{"compound": "Pd5Sn3", "space_group": "Cmmm", "method": "r2SCAN meta-GGA", "nearest neighbours (Pd–Sn) [Å]": 2.63}
{"compound": "Ca3Y4Te8", "space_group": "C2/m", "method": "r2SCAN+rVV10", "nearest neighbours (Y–Te) [Å]": 3.06, "nearest neighbours (Ca–Te) [Å]": 3.09}